Simulation summary

crystal; symmetry; functional; result
AuSnSb; Pmn2_1; DFT (r2SCAN); unit-cell volume (6 atoms) 154.9 Å³
MnFePt2Ni4; C222; r2SCAN+rVV10; "volume of the conventional unit cell (Z = 2) 196.8 Å³; volume per atom 12.30 Å³"
WRe6Ru; P-6m2; DFT (r2SCAN); "cell volume 117.9 Å³; number of formula units Z 1"
CdVSb2; R3m; DFT (PBEsol); "volume of the conventional unit cell (hexagonal axes) 315.1 Å³; number of formula units Z 3"
ordered Ge0.75Sn0.25; Cm; GFN1-xTB (tight binding); "unit cell volume 627.0 Å³; number of atoms in the cell 24"
CuPt-ordered InGaAs2; R3m; PET-OMAD-S (machine-learned potential); "cell volume V (hexagonal axes) 306.1 Å³; number of formula units Z 3; volume per atom 25.51 Å³"
In4NAs3; P3m1; DFT (PBEsol); "cell volume V 198.0 Å³; number of formula units Z 1"
CaGe; Cmcm; BLYP; volume of the unit cell (8 atoms) 209.4 Å³
FrAlS2; C2/c; DFT (PBEsol); "cell volume 498.2 Å³; number of atoms in the cell 16; volume per atom 31.13 Å³"
RbCoSiO4; Pnma; PBE+U; "cell volume 461.7 Å³; number of atoms in the cell 28"
ordered RuSn0.25Si0.75; R3; DFT (PBEsol); "unit cell volume (hexagonal axes) 335.3 Å³; number of atoms in the cell 24"
Hf2TaWSi2; Pmn2_1; MACE-MPA-0 (machine-learned potential); "volume of the unit cell 203.6 Å³; number of formula units Z 2"
Li2PbGeS4; Cmmm; DFT (r2SCAN); "volume of the unit cell 301.4 Å³; number of formula units Z 2"
Rb3Ac3HfO8; R-3m; DFT (r2SCAN); unit cell volume (hexagonal axes, Z = 3) 945.0 Å³
TiMo2SnSe8; C2/m; DFT (PBEsol); volume of the unit cell (Z = 2) 534.4 Å³
1T-PdSe2; P-3m1; revTPSS; volume of the conventional unit cell (Z = 1) 59.49 Å³
Hf3Nb2WN6; Cmmm; PET-OMat-S (machine-learned potential); "cell volume 269.8 Å³; number of atoms in the cell 24"
Ag8Ni; I4/mmm; EAM (force field); unit cell volume (18 atoms) 297.9 Å³
IrGa; P6_3/mmc; MACE-MPA-0 (machine-learned potential); "cell volume 65.38 Å³; number of formula units Z 2"
TiPdNiGa; F-43m; HSE12s; "unit cell volume 219.0 Å³; number of atoms in the cell 16"
Ta3NbO10; Cm; TM; "unit-cell volume 390.4 Å³; number of formula units Z 2"
ordered Al0.25In0.75Se; P1; r2SCAN+D3(BJ); "unit cell volume 211.9 Å³; number of atoms in the cell 8"
hcp technetium; P6_3/mmc; DFT (r2SCAN); cell volume (2 atoms) 28.44 Å³
LaZr2Ga2; I4/mmm; DFT (r2SCAN); "volume of the conventional unit cell 239.9 Å³; number of atoms in the cell 10; volume per atom 23.99 Å³"
TiNi4Au; F-43m; hybrid DFT (HSE06); "unit cell volume 292.7 Å³; number of formula units Z 4"
PbCd3SeTe3; Pmm2; hybrid DFT (HSE06); "cell volume 292.2 Å³; number of formula units Z 1"
Y6WO12; R-3; DFT (r2SCAN); unit-cell volume (hexagonal axes, 57 atoms) 769.5 Å³
K6SbBi; P-6m2; DFT (PBE); "volume of the unit cell 362.9 Å³; number of atoms in the cell 8"
Cd2SnZnO4; Imm2; DFT (r2SCAN); "volume of the conventional unit cell 264.7 Å³; number of formula units Z 2"
PbCrO3; Pnma; r2SCAN+U; "conventional cell volume 230.2 Å³; number of atoms in the cell 20; volume per atom 11.51 Å³"
GeSSe; Cmmm; DFT (LDA); unit-cell volume (Z = 4) 285.0 Å³
TlScSe2; P63/mmc; HSE06+D3; "volume of the unit cell 196.8 Å³; number of formula units Z 2; volume per atom 24.60 Å³"